Simulation summary

crystal, symmetry, method, result
Ti2FeCo, "P4/mmm, #123", GGA-PBEsol, unit cell volume 50.05 Å³; number of atoms in the cell 4
TaNbS5, "Imma, #74", GGA-PBE, unit cell volume 696.8 Å³; number of atoms in the cell 28
SnGe, "Pmma, #51", r²SCAN, unit cell volume 115.5 Å³; number of formula units Z 2
Li2BaS2, "I4/mmm, #139", BEEF-vdW, unit cell volume (Z = 2) 205.3 Å³
Mn2NbMoO8, "Pm, #6", GGA-PBE, unit cell volume (12 atoms) 132.7 Å³
SiC3O8, "C2, #5", HSE06, unit cell volume 239.5 Å³; number of atoms in the cell 24; volume per atom 9.977 Å³
KAlWO5, P21/m, r²SCAN, unit cell volume (Z = 2) 221.1 Å³; volume per atom 13.82 Å³
In2Ge2O7, Fd-3m, HSE06, unit cell volume 917.8 Å³; number of atoms in the cell 88